First-principles data

| compound | symmetry | case | functional | remark | Seebeck coefficient at 300 K (doping 1e+18 per cm³) [μV/K] | Seebeck coefficient at 300 K (doping 1e+19 per cm³) [μV/K] | Seebeck coefficient at 300 K (doping 1e+20 per cm³) [μV/K] | Seebeck coefficient at 300 K (doping 1e+21 per cm³) [μV/K] |
|---|---|---|---|---|---|---|---|---|
| SiSe | Cmc2₁ | holes | r2SCAN + SOC | The undoped crystal's own electrons and holes change the coefficient by 10 μV/K or more up to 10¹⁸ per cm³ at 600 K and up to 10¹⁹ at 900 K, and the second set's often at heavier doping and lower temperature too. Those values, of which some even have their sign reversed, hang on the gap, and on giving electrons and holes the same relaxation time. r2SCAN usually makes a gap too narrow. HSE06 gives these bands a gap of 1.01 eV | 551 | 353 | 162 | 32 |
| RhSbS₄ | C2/m | holes | HSE06 + SOC | - | 578 | 380 | 186 | 55 |